DFT results

## ML PtSe$_{2}$/Os (0001) interface
r2SCAN+rVV10 with HSE06 band edges results
remark: this method failed a lab check: a barrier's change between two contacts, against spectra
n-type SBH: 1.174 eV
p-type SBH: 0.567 eV

## NH4CmP4O12 (C2/c)
r²SCAN results
magnetic moment per Cm site: 6.51 μB

## MgP$_{2}$ (Pna2$_{1}$, #33), Te atom occupying a P lattice site (TeP) (site 2 of 2), substituted fraction x = 1/16
r²SCAN results
substitution energy E$_{sub}$: 1.25 eV

## Zr$_{2}$TaSe$_{6}$ (C2/m, #12)
r2SCAN+rVV10 results
B$_{0}$: 36 GPa

## Ba$_{2}$YGaS$_{5}$ (P$\bar{1}$, #2), p-type carriers
r2SCAN+SOC results
thermopower S with 1e+18 carriers/cm³ at 600 K: 627 uV/K
thermopower S with 1e+19 carriers/cm³ at 600 K: 430 uV/K
thermopower S with 1e+20 carriers/cm³ at 600 K: 240 uV/K
thermopower S with 1e+21 carriers/cm³ at 600 K: 93 uV/K

## Zr$_{3}$Ga$_{4}$ (Cmcm, #63)
r²SCAN results
resistivity × MFP, worst axis: 20.8 ×10⁻¹⁶ Ω m²

## CaYRh$_{2}$ (P4/mmm, #123)
r²SCAN results
EFG V$_{zz}$ (Rh): -0.04 ×10²¹ V/m²
rhodium electric field gradient (EFG) asymmetry parameter: 0.00

## Pd$_{8}$Bi$_{2}$S (Immm, #71)
r²SCAN results
EFG V$_{zz}$ (Bi): -16.9 ×10²¹ V/m²
bismuth electric field gradient (EFG) asymmetry parameter: 0.89
abs(C$_{Q}$) for Bi: 173 MHz
highest nuclear quadrupole resonance frequency of bismuth: 26.9 MHz
EFG V$_{zz}$ (S): 1.37 ×10²¹ V/m²
sulfur electric field gradient (EFG) asymmetry parameter: 0.76

## MgV$_{3}$O$_{9}$ (C2/c, #15)
r²SCAN results
B$_{0}$: 28 GPa

## Nb$_{2}$PtSe$_{7}$ (C2/m, #12)
r2SCAN+rVV10 results
out-of-plane distance between a layer's outermost nuclei: 5.92 angstrom
interlayer spacing in the crystal: 6.66 angstrom
shortest interatomic distance between layers: 3.33 angstrom

## Cs$_{3}$YI$_{6}$ (P2$_{1}$/c, #14)
r2SCAN+U, at the ground state's structure results
predicted Ce³⁺ 5d level position below the host CBM: 1.00 eV

## C$_{12}$H$_{6}$N$_{4}$O$_{2}$Zn (Pc, #7)
r2SCAN+rVV10 results
valence-band separation E$_{v1}$ − E$_{v2}$: 0.12 eV